Computed values

We ran LDA on Ga4S2SeTe (Cm) and found that its cell volume V is 373.8 Å³ and its number of formula units Z is 2.
When NbB4 (P63/mmc) is calculated with r²SCAN, the cell volume V is 87.92 Å³ and the number of atoms in the cell is 10.
When Th3P4-type La3S4 is calculated with HSE, the cell volume V (28 atoms) is 661.9 Å³.
We ran SCAN+rVV10 on α-quartz O2Si and found that its cell volume V is 110.7 Å³, its number of atoms in the cell is 9 and its volume per atom is 12.31 Å³.
When MgSc2Ta (Cmmm) is calculated with GGA-PBEsol, the cell volume V (8 atoms) is 170.1 Å³.
When cubic HfO3Sr (Pm-3m) is calculated with CHGNet 0.3.0 (machine-learned potential), the cell volume V (Z = 1) is 71.17 Å³.
We ran GGA-PBE on Cs2P3W3 (P-6m2) and found that its cell volume V is 435.2 Å³ and its number of atoms in the cell is 16.
We ran vdW-DF3-opt2 on AlNb2V3 (R-3m) and found that its cell volume V (hexagonal axes, Z = 3) is 270.6 Å³.
When InGa2AlAs3N (Cm) is calculated with GGA-PBEsol, the cell volume V (16 atoms) is 328.7 Å³ and the volume per atom is 20.54 Å³.
We ran WC on C2In4SeSn (P-6m2) and found that its cell volume V is 153.6 Å³ and its number of formula units Z is 1.
We ran SevenNet-l3i5 (machine-learned potential) on O4ScTa (P-4m2) and found that its cell volume V (Z = 1) is 64.62 Å³ and its volume per atom is 10.77 Å³.
When Pt (Fm-3m) is calculated with r²SCAN, the cell volume V is 61.33 Å³ and the number of atoms in the cell is 4.